Computed values

RbNbB2O6 [Pmn21, no. 31]; DFT-r2SCAN; rubidium 4p occupation number per atom 6.0; mean energy of the filled rubidium 4p states measured from the valence band edge -8.67 eV; niobium 4d occupation number per atom 2.6; mean energy of the filled niobium 4d states measured from the valence band edge -3.51 eV; boron 2p occupation number per atom 1.0; mean energy of the filled boron 2p states measured from the valence band edge -4.46 eV
La8Ga2Ti2O19 [Pm]; DFT-r2SCAN; lanthanum 5d occupation number per atom 1.1; mean energy of the filled lanthanum 5d states measured from the valence band edge -2.22 eV; lanthanum 4f occupation number per atom 0.2; mean energy of the filled lanthanum 4f states measured from the valence band edge -1.24 eV; gallium 4s occupation number per atom 0.5; mean energy of the filled gallium 4s states measured from the valence band edge -5.16 eV
parapierrotite (TlSb5S8); r2SCAN+rVV10; sulfur 3p occupation number per atom 4.6; mean energy of the filled sulfur 3p states measured from the valence band edge -2.46 eV
LaHfIn6 [P4/mmm, no. 123]; DFT-r2SCAN; lanthanum 5d occupation number per atom 2.5; band center ε_5d − E_F of occupied La states -2.35 eV; lanthanum 4f occupation number per atom 0.2; band center ε_4f − E_F of occupied La states -1.14 eV; hafnium 5d occupation number per atom 3.2; band center ε_5d − E_F of occupied Hf states -2.19 eV
Hf2ZrPtAu2Al3 [Amm2, no. 38]; DFT-r2SCAN; gold 5d occupation number per atom 9.4; band center ε_5d − E_F of occupied Au states -5.85 eV; aluminum 3p occupation number per atom 2.5; band center ε_3p − E_F of occupied Al states -3.51 eV
RbTlSe2 [I4/mcm, no. 140]; r2SCAN+rVV10; rubidium 4p occupation number per atom 6.0; mean energy of the filled rubidium 4p states measured from the valence band edge -10.35 eV; thallium 6s occupation number per atom 1.2; mean energy of the filled thallium 6s states measured from the valence band edge -5.79 eV; thallium 6p occupation number per atom 1.5; selenium 4p occupation number per atom 4.7
LaAgGa [Imm2, no. 44]; DFT-r2SCAN; gallium 4s occupation number per atom 1.2; band center ε_4s − E_F of occupied Ga states -6.27 eV; gallium 4p occupation number per atom 2.4; band center ε_4p − E_F of occupied Ga states -1.93 eV
CaBi2NiO6 [P21/c, no. 14]; r2SCAN+U; oxygen 2p occupation number per atom 5.0; mean energy of the filled oxygen 2p states measured from the valence band edge -2.72 eV
NaAgPuCl6 [P-31c, no. 163]; r2SCAN+U; silver 4d occupation number per atom 9.9; mean energy of the filled silver 4d states measured from the valence band edge -1.38 eV; plutonium 6d occupation number per atom 2.2; plutonium 5f occupation number per atom 4.8; mean energy of the filled plutonium 5f states measured from the valence band edge -2.02 eV; chlorine 3p occupation number per atom 5.4
Sr2La4Sn3O2 [I4/mmm, no. 139]; DFT-r2SCAN; lanthanum 5d occupation number per atom 1.8; band center ε_5d − E_F of occupied La states -2.29 eV; lanthanum 4f occupation number per atom 0.2; band center ε_4f − E_F of occupied La states -2.11 eV; tin 5s occupation number per atom 1.5; band center ε_5s − E_F of occupied Sn states -6.62 eV
Sc4Ir3Pt [P4/mmm, no. 123]; DFT-r2SCAN; scandium 3d occupation number per atom 1.8; band center ε_3d − E_F of occupied Sc states -3.08 eV; iridium 5d occupation number per atom 8.1; band center ε_5d − E_F of occupied Ir states -3.10 eV; platinum 5d occupation number per atom 9.0; band center ε_5d − E_F of occupied Pt states -3.88 eV
Ba2Co2AlF11 [P32, no. 145]; r2SCAN+U; fluorine 2p occupation number per atom 5.8; mean energy of the filled fluorine 2p states measured from the valence band edge -3.81 eV